RPBE run on Ag8GeS6 (No. 33) (remark: it relaxed far from the starting structure) finished: unit cell volume = 1340 Å³, number of formula units Z = 4, volume per atom = 22.34 Å³
rev-vdW-DF2 run on Ba9Bi4C6H6Te4I5F17 (P3) finished: cell volume (Z = 1) = 1116 Å³
PET-MAD-S 1.6 (machine-learned potential) run on Cs3PO2S2 (No. 44) finished: cell volume V (16 atoms) = 485.6 Å³
PET-MAD-S 1.6 (machine-learned potential) run on Ti2NbVSi8 (No. 21) finished: unit-cell volume (Z = 2) = 327.6 Å³, volume per atom = 13.65 Å³